Computed values

Crystal, Space group, Method, Remark, K/G, Longitudinal acoustic velocity [km s⁻¹], Transverse sound velocity [km s⁻¹], Average acoustic velocity [km s⁻¹], Debye temperature [K], Minimum lattice thermal conductivity [W m⁻¹ K⁻¹]
tetragonal Hf-Zr-Al compound HfZr9Al2, P4/mmm, r2SCAN meta-GGA, "metallic, and in good metals electrons carry most of the heat", 1.99, 4.92, 2.70, 3.01, 321, 0.74
rhombohedral Ca2SSe, R-3m, r2SCAN meta-GGA, -, 1.43, 5.81, 3.49, 3.86, 396, 0.84